DFT results

| Formula | Functional | Remark | Result |
|---|---|---|---|
| copper(111)/Ba4Ta2O9(0001) | r2SCAN+rVV10 | this method failed a lab check: work of separation | work per unit area to separate the interface into two free surfaces 0.295 J m-2 |
| LaZn(100)/sodium hydride (100) | r2SCAN+rVV10 | this method failed a lab check: work of separation | work per unit area to separate the interface into two free surfaces 0.699 J m-2 |
| LuNiSb(110)/zinc fluoride (110) | r2SCAN+rVV10 | - | work per unit area to separate the interface into two free surfaces 1.23 J m-2; minimum interfacial distance 2.13 angstrom; interfacial dipole -1.33 eV |
| Sc3InN(100)/Y2BiO2(001) | r2SCAN+rVV10 | - | work per unit area to separate the interface into two free surfaces 2.30 J m-2; minimum interfacial distance 2.93 angstrom; work function difference (film minus the substrate) -1.66 eV |